Calculated properties

compound & space group & method & result \\
\hline
Ga$_4$As$_3$Sb & Amm2, orthorhombic & GFN1-xTB (tight binding) & unit-cell volume 405.4 Å³; number of formula units Z 2 \\
K$_2$SiC$_{23}$N(PF$_6$)F$_6$ & P1, triclinic & r2SCAN+rVV10 & unit-cell volume 468.4 Å³; number of atoms in the cell 40 \\
Cs$_3$Pb$_2$I$_2$Cl$_5$ & I4/mmm, tetragonal & r2SCAN+rVV10 & unit-cell volume (Z = 2) 945.1 Å³ \\
SnZrSe$_3$ & R3m, rhombohedral & PBEsol & unit-cell volume (hexagonal axes) 439.6 Å³; number of atoms in the cell 15 \\